Crystal & Symmetry & System & Functional & Remark & Result & measured \\
\hline
rutile O₂Sn & - & N_O–Sb_Sn pair & HSE06 & - & (+/0) level relative to the valence band maximum 1.76 eV; (+/0) level's depth below the conduction band minimum 1.08 eV & - \\
H₆Li₂Pt & Fm-3m, #225 & Ptᵢ & HSE06 & further charges may be stable & (4+/3+) level relative to the valence band maximum 1.42 eV; (4+/3+) level's depth below the conduction band minimum 2.48 eV; (3+/2+) level relative to the valence band maximum 1.54 eV; (3+/2+) level's depth below the conduction band minimum 2.36 eV; (2+/+) level relative to the valence band maximum 1.95 eV; (2+/+) level's depth below the conduction band minimum 1.94 eV & - \\
O₆Pb₂TiZr & R3m, #160 & Ta_Pb, 3a (0, 0, 0) & DD-RSH-CAM & further charges may be stable & (3+/2+) level relative to the valence band maximum 2.82 eV; (3+/2+) level's depth below the conduction band minimum 1.54 eV; (2+/+) level relative to the valence band maximum 4.01 eV; (2+/+) level's depth below the conduction band minimum 0.34 eV & - \\
Sr2ZnSi2O7 & P-421m & Zn on Sr's site & r2SCAN with HSE06 band edges & - & (+/0) level relative to the valence band maximum 0.93 eV; (+/0) level's depth below the conduction band minimum 4.89 eV; (0/-) level relative to the valence band maximum 4.78 eV; (0/-) level's depth below the conduction band minimum 1.04 eV; (-/2-) level relative to the valence band maximum 5.12 eV; (-/2-) level's depth below the conduction band minimum 0.69 eV & - \\
HfO₂ & Pca2₁, #29 & F_O–Si_Hf pair & r2SCAN & some electrons of F_O–Si_Hf(-2) may be the host's own; some electrons of F_O–Si_Hf(-3) may be the host's own & (2-/3-) level relative to the valence band maximum 4.79 eV & - \\
InP₃Rb₆S₁₄ & C2/c, #15 & Cl_S, 8f lattice site located at 0.07, 0.05, 0.35 & HSE06 & further charges may be stable & (+/-) level relative to the valence band maximum 1.70 eV; (+/-) level's depth below the conduction band minimum 1.36 eV & - \\
Ca₃Hf₄O₁₂Sr & Pm, #6 & N_O, Wyckoff position 2c at (0.69, 0.31, 0.66) & r2SCAN with HSE06 band edges & further charges may be stable & (0/-) level relative to the valence band maximum 2.26 eV; (0/-) level's depth below the conduction band minimum 3.81 eV & - \\
CH₁₀AlFN₂O₆P₂ & Cmcm, #63 & Mg_Al & DD-RSH-CAM & further charges may be stable & (0/-) level relative to the valence band maximum 2.80 eV; (0/-) level's depth below the conduction band minimum 7.31 eV & - \\
Ge₂Se₅Sr₂ & P2₁/c, #14 & As_Se, 4e Wyckoff site, (x, y, z) = (0.1, 0.09, 0.94) & r2SCAN+rVV10 with HSE06 band edges & further charges may be stable & (+/-) level relative to the valence band maximum 0.98 eV; (+/-) level's depth below the conduction band minimum 1.17 eV & - \\
double perovskite Ca₂O₆SbSc & - & V_Sb & DD-RSH-CAM & further charges may be stable & (3+/-) level relative to the valence band maximum 3.00 eV; (3+/-) level's depth below the conduction band minimum 4.49 eV & - \\
ordered ZnSe₀.₈S₀.₂ & R3m, #160 & Hᵢ & r2SCAN with HSE06 band edges & - & (+/-) level relative to the valence band maximum 1.55 eV; (+/-) level's depth below the conduction band minimum 0.91 eV & - \\
zinc-blende CdTe & F-43m & Ag on Cd's site & HSE06 & - & (0/-) level relative to the valence band maximum 0.16 eV; (0/-) level's depth below the conduction band minimum 1.35 eV & CdTe (F-43m): defect level above the valence band 0.1075 eV (for Ag, acceptor on Cd site, 1s3/2 ground state), defect level above the valence band 107.5 meV (for Ag, acceptor, Cd site, photoluminescence) \\
GaI₃O₉ & P6₃, #173 & V_O, Wyckoff position 6c at (0.05, 0.22, 0.89) & r2SCAN with HSE06 band edges & further charges may be stable & (2+/0) level relative to the valence band maximum 1.72 eV; (2+/0) level's depth below the conduction band minimum 3.19 eV & - \\
monoclinic Ga₂O₃ & - & C_O–Fe_Ga pair & HSE06 & - & (-/2-) level relative to the valence band maximum 4.15 eV; (-/2-) level's depth below the conduction band minimum 0.03 eV & - \\
Sc2(SeO3)3 & P63/m & C on O's site, site 12i at 0.17 0.75 0.58 & r2SCAN with HSE06 band edges & further charges may be stable & (2+/+) level relative to the valence band maximum 2.09 eV; (2+/+) level's depth below the conduction band minimum 3.62 eV; (+/0) level relative to the valence band maximum 2.86 eV; (+/0) level's depth below the conduction band minimum 2.85 eV & - \\
alpha-NaFeO2-type HfN₂Sr & - & La_Sr & r2SCAN with HSE06 band edges & Its formation energy is below zero at every Fermi level, so either the crystal takes up this defect in bulk, or a competing phase that would limit it isn't listed & (+/0) level relative to the valence band maximum 1.19 eV; (+/0) level's depth below the conduction band minimum 0.00 eV & - \\
zircon-type HfO₄Si & - & F_O–V_O pair & HSE06 & - & (3+/+) level relative to the valence band maximum 3.23 eV; (3+/+) level's depth below the conduction band minimum 4.01 eV; (+/-) level relative to the valence band maximum 5.62 eV; (+/-) level's depth below the conduction band minimum 1.62 eV; (-/2-) level relative to the valence band maximum 6.22 eV; (-/2-) level's depth below the conduction band minimum 1.02 eV & - \\
Bi₃O₇Sb & P-1, #2 & Hᵢ & r2SCAN with HSE06 band edges & - & (+/-) level relative to the valence band maximum 2.79 eV; (+/-) level's depth below the conduction band minimum 0.74 eV & - \\
Y3TaO7 & C2221 & interstitial Ta & r2SCAN with HSE06 band edges & - & (5+/4+) level relative to the valence band maximum 3.45 eV; (5+/4+) level's depth below the conduction band minimum 1.70 eV; (+/0) level relative to the valence band maximum 3.91 eV; (+/0) level's depth below the conduction band minimum 1.24 eV; (0/-) level relative to the valence band maximum 3.95 eV; (0/-) level's depth below the conduction band minimum 1.20 eV & - \\
Sr2TiO(PO4)2 & Cc & Ti on Sr's site, site 4a at 0 0.38 0.5 & DD-RSH-CAM & further charges may be stable & (+/0) level relative to the valence band maximum 5.36 eV & - \\
Cd2GeP4 & Pnma & Cd vacancy & r2SCAN with HSE06 band edges & further charges may be stable & (0/-) level relative to the valence band maximum 0.04 eV; (0/-) level's depth below the conduction band minimum 1.22 eV; (-/2-) level relative to the valence band maximum 0.16 eV; (-/2-) level's depth below the conduction band minimum 1.10 eV & - \\
P₂Sr₂Zn & Ibam, #72 & Zn_P & DD-RSH-CAM & further charges may be stable & (3+/2+) level relative to the valence band maximum 0.21 eV; (3+/2+) level's depth below the conduction band minimum 1.41 eV; (2+/+) level relative to the valence band maximum 0.57 eV; (2+/+) level's depth below the conduction band minimum 1.05 eV; (+/0) level relative to the valence band maximum 1.09 eV; (+/0) level's depth below the conduction band minimum 0.53 eV & - \\
pyrite-type MgSe₂ & - & F_Se & HSE06 & further charges may be stable & (0/-) level relative to the valence band maximum 0.74 eV; (0/-) level's depth below the conduction band minimum 1.90 eV & - \\
Al₃Ge₂O₁₄SbSr₃ & P321, #150 & Mn_Sb & HSE06 & - & (+/0) level relative to the valence band maximum 0.67 eV; (+/0) level's depth below the conduction band minimum 4.79 eV; (0/-) level relative to the valence band maximum 0.98 eV; (0/-) level's depth below the conduction band minimum 4.49 eV; (-/2-) level relative to the valence band maximum 4.05 eV; (-/2-) level's depth below the conduction band minimum 1.42 eV & - \\
O₇STe₂ & Pmn2₁, #31 & Cl_O, 2a (0, 0.71, 0.33) & r2SCAN+rVV10 with HSE06 band edges & The perfect crystal gains by a distortion that a defect or a carrier set off in another calculation, so it is probably unstable at 0 K, and these numbers are for the undistorted form & (+/-) level relative to the valence band maximum 2.78 eV; (+/-) level's depth below the conduction band minimum 1.67 eV & - \\
MoO3 & Pna21 & interstitial O & r2SCAN with HSE06 band edges & further charges may be stable & (+/0) level relative to the valence band maximum 1.82 eV; (+/0) level's depth below the conduction band minimum 1.26 eV & - \\
Br₂Zn & I4₁/acd, #142 & O_Br, on the 16d position, fractional coordinates 0, 0.25, 0.0 & r2SCAN+rVV10 with HSE06 band edges & - & (0/-) level relative to the valence band maximum 1.90 eV; (0/-) level's depth below the conduction band minimum 2.62 eV & - \\
O3-NaRhO2 & R-3m & Mg on Na's site & HSE06 & further charges may be stable & (+/0) level relative to the valence band maximum 2.74 eV; (+/0) level's depth below the conduction band minimum 0.48 eV & - \\
ordered Sr₀.₂₅Ca₀.₇₅Te & Cmmm, #65 & V_Te, 4i position, fractional coordinates 0, 0.25, 0 & DD-RSH-CAM & further charges may be stable & (2+/+) level relative to the valence band maximum 1.40 eV; (2+/+) level's depth below the conduction band minimum 1.36 eV; (+/0) level relative to the valence band maximum 2.19 eV; (+/0) level's depth below the conduction band minimum 0.57 eV & - \\
ferroelectric LiNbO₃ & - & Cu_Nb & r2SCAN with HSE06 band edges & further charges may be stable & (2-/3-) level relative to the valence band maximum 2.65 eV; (2-/3-) level's depth below the conduction band minimum 2.38 eV; (3-/4-) level relative to the valence band maximum 3.82 eV; (3-/4-) level's depth below the conduction band minimum 1.21 eV & - \\
sulvanite-type Cu₃TaTe₄ & - & V_Te & HSE06 & - & (+/0) level relative to the valence band maximum 0.41 eV; (+/0) level's depth below the conduction band minimum 1.31 eV; (0/-) level relative to the valence band maximum 1.55 eV; (0/-) level's depth below the conduction band minimum 0.17 eV & - \\
cubic BAs & F-43m & Be on B's site next to a vacancy of As & HSE06 & Be_B–v_As(-1) can rearrange into a lower defect; Be_B–v_As can rearrange into a lower defect & (0/-) level relative to the valence band maximum 1.09 eV; (0/-) level's depth below the conduction band minimum 0.74 eV & - \\